Computed values

1. MgS [P63mc]: PBE volume of the conventional unit cell (Z = 4) 184.4 Å³, volume per atom 23.05 Å³
2. orthorhombic Pt2PdSi [No. 63]: r2SCAN unit cell volume 236.5 Å³, number of atoms in the cell 16
3. cubic YTaW4 [No. 216]: MACE-MPA-0 (machine-learned potential) volume of the conventional unit cell (24 atoms) 448.6 Å³, volume per atom 18.69 Å³
4. Au2BrF [I41md]: SevenNet-0+D3(BJ) (machine-learned potential) (remark: doubtful: it relaxed to a cell whose proportions differ from the given one's by over 8%) volume of the conventional unit cell (Z = 4) 315.0 Å³
5. L12 Pt3Zn [Pm-3m]: MACE-MPA-0 (machine-learned potential) volume of the conventional unit cell (4 atoms) 60.56 Å³
6. monoclinic Y8PdCu2 [No. 12]: r2SCAN volume of the conventional unit cell 577.9 Å³, number of formula units Z 2
7. orthorhombic Hg4S3Se [No. 38]: PET-OMat-S (machine-learned potential) cell volume 446.7 Å³, number of formula units Z 2, volume per atom 27.92 Å³
8. tetragonal MgAl2GeN4 [No. 121]: HSE06 cell volume (Z = 2) 176.0 Å³
9. monoclinic Cd2Ge2P3Sb [No. 5]: r2SCAN unit cell volume (16 atoms) 391.9 Å³
10. TaSbO5 [I4mm]: PBE volume of the unit cell 265.3 Å³, number of formula units Z 2
11. orthorhombic Ti2SiGe [No. 47]: PBEsol unit-cell volume 59.41 Å³, number of formula units Z 1
12. triclinic CrVMoO7 [No. 2]: r2SCAN+U volume of the conventional unit cell 279.4 Å³, number of atoms in the cell 20, volume per atom 13.97 Å³
13. orthorhombic Ta2NbWCu2 [No. 65]: PBEsol cell volume (12 atoms) 184.3 Å³
14. Mn3FeNi2 [P4/mmm]: r2SCAN (remark: doubtful: it relaxed to a cell whose proportions differ from the given one's by over 8%) volume of the unit cell (6 atoms) 75.80 Å³, volume per atom 12.63 Å³
15. rhombohedral KTmS2 [No. 166]: PBEsol cell volume V (hexagonal axes, Z = 3) 295.4 Å³
16. orthorhombic WAl [No. 65]: PET-OMAD-S (machine-learned potential) cell volume 60.22 Å³, number of atoms in the cell 4